Calculations on the Ca2NBr (10-11) surface (#166) (top layer half a plane of Br, then Ca, from the bulk band edges) with r²SCAN yield a surface electron affinity of 1.86 eV.
With r²SCAN, we obtain for CaHfF6 (Fm-3m) a formation energy of -4.16 eV/atom.
Calculations on MgPtTeO6 (P-31c) with r²SCAN yield a computed least direct gap of 2.69 eV and a computed band gap with spin-orbit coupling of 2.66 eV.
With PET-OMat-S+D3(BJ) (machine-learned potential), we obtain for Bi2O2BrI (#99) a bulk modulus of 37 GPa.
With r²SCAN with HSE06 band edges, we obtain for Mg_Ga in GaPSeS3 (#1) (remark: further charges may be stable) a transition level above valence band (0/-1) of 0.74 eV and a transition level below conduction band (0/-1) of 2.40 eV.
Calculations on ZnHg3Se4 (#38) ((100) plane strained biaxially by +0.5%) with r²SCAN yield an energy relative to the unstrained cell of 0.324 meV/atom and a mean in-plane stress, positive in tension of 0.404 GPa.
Calculations on AlInMnS4 (#74) with r²SCAN yield a field gradient Vzz (Mn) of 1.88 ×10²¹ V/m², a field gradient's asymmetry (Mn) of 0.11, a quadrupole coupling size (Mn) of 15.0 MHz, a highest NQR line (Mn) of 4.49 MHz, a field gradient Vzz (In) of -2.03 ×10²¹ V/m² and a field gradient's asymmetry (In) of 0.87.
Calculations on CdSb2 (#98) (300 K) with r²SCAN+rVV10 yield a frequency below which heat is carried (50%) of 24 cm-1 and a frequency below which heat is carried (90%) of 67 cm-1.
Calculations on Gd4Hf3O12 (P-1) with r²SCAN yield a distance to the next valence band of its spin of 0.00 eV.
With GGA-PBEsol, we obtain for neutral Pd_Te in PdGeTe (#198) (supercell size: 24 atoms, reference: pure elements) a formation energy of 1.46 eV.
Calculations on GaZnZrCa (#216) with GGA-PBEsol yield a formation energy of -0.23 eV/atom.
With r²SCAN+rVV10, we obtain for RuOBr2 (#71) an energy above hull of 0.0 meV/atom, a cohesive energy of 3.83 eV/atom and a density of 5.57 g/cm³.
With r²SCAN+rVV10, we obtain for monolayer lead iodide in contact with gallium(010) a unrelaxed work of separation of 0.247 J/m², a spacing of 3.341 Å and a work function of the contact of 4.826 eV.
Calculations on Ag2B2SeS3 (#5) (600 K) with r²SCAN yield a lattice thermal conductivity of 0.89 W/(m K), an isotopically pure lattice thermal conductivity of 0.90 W/(m K), a lattice thermal conductivity in 100 nm grains of 0.84 W/(m K), a lattice thermal diffusivity of 0.38 mm²/s, an isochoric heat capacity of 2.33 MJ/(m³ K) and a heat capacity weighted anharmonic linewidth percent of frequency of 7.6.
With r²SCAN+D3(BJ), we obtain for ScLi2CsBr6 (#148) a static dielectric constant of 7.0.
With WC, we obtain for alpha-Ta2C (P-3m1) (-4.5% biaxial strain in the (10-10) plane) a density of states within about 0.2 eV of the Fermi level of 0.257 states/eV per atom.